r2SCAN meta-GGA predicts that Th2Al2C3 (Pnnm) has a total magnetic moment per atom of 0.00 μ_B/atom.
PET-OMat-S (machine-learned potential) gives CoCr3 (Cmcm, no. 63) a lowest zone-center optical phonon frequency (negative if imaginary) of 126.1 1/cm.
r2SCAN meta-GGA gives MnSi2 (P4/mmm) an average Bader volume per Mn atom of 10.8 Å^3 and an average Bader volume per Si atom of 13.8 Å^3.
r2SCAN meta-GGA predicts that Zn2RuLa2 (C2/m, no. 12) (remark: elastically unstable) has a 11 component of the elastic stiffness tensor in Voigt notation of 69.6 GPa, a 12 component of the elastic stiffness tensor in Voigt notation of 44.0 GPa, a 13 component of the elastic stiffness tensor in Voigt notation of 37.8 GPa, a 22 component of the elastic stiffness tensor in Voigt notation of 87.0 GPa, a 23 component of the elastic stiffness tensor in Voigt notation of 43.5 GPa and a 33 component of the elastic stiffness tensor in Voigt notation of 88.1 GPa.
r2SCAN meta-GGA predicts that Ni5FeP (P4/mmm, no. 123) has a 11 component of the elastic stiffness tensor in Voigt notation of 301 GPa, a 12 component of the elastic stiffness tensor in Voigt notation of 162 GPa, a 13 component of the elastic stiffness tensor in Voigt notation of 158 GPa, a 33 component of the elastic stiffness tensor in Voigt notation of 312 GPa, a 44 component of the elastic stiffness tensor in Voigt notation of 115 GPa and a 66 component of the elastic stiffness tensor in Voigt notation of 125 GPa.
r2SCAN+rVV10 predicts that Cm2AsSe (R-3m) has a shortest Cm–As bond length of 2.90 Å and a shortest Cm–Se bond length of 2.98 Å.
HSE06 hybrid DFT predicts that rhombohedral lithium niobate (R3c, no. 161) (under biaxial strain of +1% in the (11-20) plane) has a lowest zone-center optical phonon frequency (negative if imaginary) of 151.5 1/cm.
r2SCAN+U shifted to the HSE06 gap gives NiScTeO6 (P42nm) a computed onset energy in excess of the band gap E_g of 0.09 eV, a direct absorption edge (α = 10 μm⁻¹) of 2.23 eV, an α at 589 nm (direct transitions only) of 3.1 per μm and an ideal solar conversion efficiency of a 0.5 micron thick PV cell without phonon-assisted absorption of 22.8 %.
HSE06 hybrid DFT gives a defect pair of zinc on the gallium site and a vacancy on the gallium sublattice (Zn_Ga–V_Ga) in InGaZnO4 (IGZO) (P2/m, no. 10) (alloy with ordered site occupancy) (remark: the host may rearrange around Zn_Ga–v_Ga(-1); the host may rearrange around v_Ga(0); v_Ga can rearrange into a lower defect) a pair binding energy ((Zn_Ga–V_Ga)′ formed from Zn_Ga′ + V_Ga×, positive = bound) of 0.19 eV.
r2SCAN + SOC gives GaCaN (P4/nmm, no. 129) (remark: The undoped crystal's own electrons and holes change the coefficient by 10 μV/K or more up to 10²¹ per cm³ at 300 K, up to 10²¹ at 600 K and up to 10²¹ at 900 K, and the second set's often at heavier doping and lower temperature too. Those values, of which some even have their sign reversed, hang on the overlap, and on giving electrons and holes the same relaxation time. r2SCAN can close a real gap. HSE06 gives these bands no gap) an undoped a-axis Seebeck coefficient at 300 K of -6 μV/K, an undoped a-axis Seebeck coefficient at 600 K of -12 μV/K, an undoped a-axis Seebeck coefficient at 900 K of -18 μV/K, an undoped thermopower at 300 K with ∇T along c of 3 μV/K, an undoped thermopower at 600 K with ∇T along c of 5 μV/K and an undoped thermopower at 900 K with ∇T along c of 4 μV/K.
r2SCAN+rVV10 and r2SCAN predicts that ordered W0.5Mo0.5Se2 (P-6m2, no. 187) has a Fröhlich α (holes) of 0.026, a hole polaron binding energy of 0.89 meV, a polaron mass for holes of 0.92 m_e and an averaged LO-phonon energy E_LO of 34 meV.
r2SCAN+rVV10 predicts that hexagonal zinc telluride (P63mc, no. 186) (absolute temperature 300 K) has a median mean free path of heat-carrying phonons of 330 nm, a median v_g (heat carriers) of 1.9 km/s and a median relaxation time of heat-carrying phonons of 160 ps.